Computed values

Calculations on In2B25P27 [Imm2, No. 44] (near configuration) with vdW-DF3-opt2 (remark: doubtful: it includes the strain energy of another functional's geometry) yield a pair interaction energy E_int (negative values indicate attraction) of -0.337 eV.
Calculations on Mg11ScB4N12 [Cm, No. 8] (near configuration) with PBEsol (remark: doubtful) yield a pair interaction energy E_int (negative values indicate attraction) of 0.060 eV.
Calculations on Hf6Ta4Ga5Ge [C2, No. 5] (middle dopant pair) with HSE06 (remark: doubtful: it includes the strain energy of another functional's geometry) yield a pair interaction energy E_int (negative values indicate attraction) of 0.042 eV.
With r2SCAN, we obtain for WSi5C5N [P1] (close pair) (remark: doubtful: the cell, or its vacuum, may be too small for this result) a pair interaction energy E_int (negative values indicate attraction) of 0.004 eV.
With PET-OMAD-S (machine-learned potential), we obtain for Sr4Ta2PN5 [P1, No. 1] (middle dopant pair) a pair interaction energy E_int (negative values indicate attraction) of -0.511 eV.
Calculations on Sr3V2AsO7 [Cm, No. 8] (near configuration) with HSE06 (remark: doubtful: it includes the strain energy of another functional's geometry) yield a pair interaction energy E_int (negative values indicate attraction) of -2.912 eV.
Calculations on Mg2Cd4Hg2AsTe7 [P1, No. 1] (middle dopant pair) with SCAN+rVV10 (remark: doubtful: it includes the strain energy of another functional's geometry) yield a pair interaction energy E_int (negative values indicate attraction) of -0.022 eV.